Simulation summary

| Formula | Space group | Theory | Remark | Result |
|---|---|---|---|---|
| Cr1 Mn4 Si2 | P4/nmm, No. 129 | r2SCAN | - | volume of the unit cell (14 atoms) 180.0 Å³ |
| Ge1 Mo1 S4 Ti1 | P3, No. 143 | r2SCAN+rVV10 | - | cell volume (63 atoms) 1178 Å³ |
| Li3 P1 Te4 | I4̄3m, No. 217 | r2SCAN | - | conventional cell volume (16 atoms) 428.8 Å³ |
| ordered In₀.₅Ga₀.₅N | P3m1, No. 156 | PBEsol+D3 | - | unit cell volume (4 atoms) 53.74 Å³ |
| Ba1 Co1 I1 O6 | P312, No. 149 | r2SCAN | - | cell volume V 129.1 Å³; number of formula units Z 1 |
| Al2 O5 Ru1 | Pnnm, No. 58 | r2SCAN | - | cell volume (32 atoms) 372.8 Å³ |
| La1 Ni5 O20 Sr9 | Cmmm, No. 65 | r2SCAN | - | unit cell volume 1784 Å³; number of atoms in the cell 140 |
| Ag8 Mg1 Sn2 | C2/m, No. 12 | SevenNet-l3i5 (machine-learned potential) | - | volume of the conventional unit cell 424.3 Å³; number of formula units Z 2; volume per atom 19.29 Å³ |
| Cd3 Te5 Zn2 | I4̄m2, No. 119 | PBEsol | - | conventional cell volume 631.4 Å³; number of formula units Z 2 |
| Cu5 Lu1 S4 | Pm, No. 6 | r2SCAN | - | unit cell volume 167.0 Å³; number of formula units Z 1 |
| Sn2AsS | R-3m | PBEsol | - | unit cell volume (hexagonal axes, 12 atoms) 279.4 Å³; volume per atom 23.28 Å³ |
| O5 Ta1 V1 | P2/m, No. 10 | PBEsol | - | conventional cell volume (Z = 2) 219.1 Å³ |
| Ag2 Hf1 I6 | R3̄, No. 148 | r2SCAN+D3(BJ) | - | cell volume (hexagonal axes) 949.5 Å³; number of formula units Z 3 |
| Ge2 In2 O5 | P3̄m1, No. 164 | LDA | - | unit-cell volume (9 atoms) 115.8 Å³ |
| C1 Mo2 N1 Ru2 | Pm, No. 6 | LDA | - | cell volume V 67.17 Å³; number of formula units Z 1 |
| Cu2 Mg1 Sr1 | P6₃/mmc, No. 194 | r2SCAN | - | conventional cell volume (Z = 2) 183.6 Å³ |
| Ba2 O6 Sn1 Zr1 | P4/mmm, No. 123 | LDA | - | volume of the conventional unit cell (10 atoms) 140.8 Å³; volume per atom 14.08 Å³ |
| Bi1 Mo1 O3 | P1, No. 1 | r2SCAN+rVV10 | - | cell volume V 1231 Å³; number of atoms in the cell 80 |
| Mn2GeBr6 | C2/m | rVV10 | - | conventional cell volume (Z = 2) 504.9 Å³; volume per atom 28.05 Å³ |
| Se1 Sn1 | P2₁/m, No. 11 | LDA | doubtful | unit cell volume 99.29 Å³; number of formula units Z 2 |
| Co1 Ni1 Sn8 | C222, No. 21 | vdW-DF-cx | - | volume of the conventional unit cell (20 atoms) 452.7 Å³ |
| Au2 Cd1 Ir1 Zn4 | R3̄m, No. 166 | PBEsol | - | volume of the unit cell (hexagonal axes, 24 atoms) 365.0 Å³; volume per atom 15.21 Å³ |
| Hg2MgSeTe2 | Cm | LDA | - | cell volume (12 atoms) 377.5 Å³ |
| Al2 O7 Sn2 | C2/m, No. 12 | vdW-DF-C09 | doubtful: it relaxed to a cell whose proportions differ from the given one's by over 8% | unit cell volume 282.5 Å³; number of atoms in the cell 22 |
| Br2 Cs3 F1 | P3̄m1, No. 164 | BLYP | - | unit cell volume 268.5 Å³; number of formula units Z 1; volume per atom 44.74 Å³ |
| Ca1 O6 Sr1 Ti2 | I4̄2m, No. 121 | PBEsol | - | volume of the conventional unit cell 228.0 Å³; number of formula units Z 2; volume per atom 11.40 Å³ |
| B4 Mo3 V1 | Pm, No. 6 | PBEsol | - | cell volume V 79.06 Å³; number of atoms in the cell 8 |
| Al1 Au2 Zn1 | P6₃/mmc, No. 194 | PET-OMat-S (machine-learned potential) | - | unit cell volume (Z = 2) 140.8 Å³; volume per atom 17.60 Å³ |
| Ir1 Ni2 Ta1 | I4/mmm, No. 139 | r2SCAN | - | conventional cell volume (Z = 2) 104.5 Å³ |
| BiCuS2 | Pnma | HSEsol | - | unit cell volume 340.8 Å³; number of atoms in the cell 16 |
| Ir1 Mn1 Rh1 | P4mm, No. 99 | r2SCAN | - | unit-cell volume 163.6 Å³; number of formula units Z 4 |
| Co1 Ni3 Pt1 | I4mm, No. 107 | EAM (force field) | - | unit-cell volume (Z = 2) 115.6 Å³ |